Computed values

| compound | symmetry | case | method | remark | electron band mass [m_0] | experiment |
|---|---|---|---|---|---|---|
| Li3N12H36AsSe4 | I-43m, No. 217 | - | r2SCAN+rVV10 | - | 15.00 | - |
| Sc3CuAs2Te2 | P-4m2, No. 115 | - | r²SCAN | - | 1.70 | - |
| Nb2O5 | Pbam, No. 55 | - | GGA-PBEsol | doubtful | 0.72 | Nb2O5 (phase not stated): electron mass = 3 m_e (density-of-states) |
| PTeS3 | P21/c | - | r2SCAN+rVV10 | - | 1.30 | - |
| Cs2PoI6 | Fm-3m | - | r2SCAN+rVV10 | - | 0.30 | - |
| PdRb2Cl4 | P4/mmm, No. 123 | - | r2SCAN+rVV10 | - | 1.30 | - |
| MnMgP4O12 | C2/c, No. 15 | - | r2SCAN+U | - | 0.53 | - |
| HfInAlMgO6 | R3, No. 146 | - | HSE06 | - | 0.40 | - |
| Zn3MgS2TeSe | Pm, No. 6 | - | r²SCAN | - | 0.19 | - |
| RbPdS2O8 | C2/m, No. 12 | - | r²SCAN | - | 2.20 | - |
| Ta2UOS6Cl6 | P-1, No. 2 | - | r2SCAN+rVV10 | - | 28.00 | - |
| ordered BeSe0.5S0.5 | Imma, No. 74 | - | rVV10 | - | 0.47 | - |
| OsRb3Cs2O6 | C2/m, No. 12 | - | r²SCAN | - | 2.80 | - |
| TmTbCF2 | P3m1, No. 156 | - | r²SCAN | - | 0.56 | - |
| C19H18N2O | Cc, No. 9 | - | r2SCAN+rVV10 | - | 18.00 | - |
| GeH3BCl5PPb | P2_1/m, No. 11 | at 1 GPa | r2SCAN+D3(BJ) | - | 1.06 | - |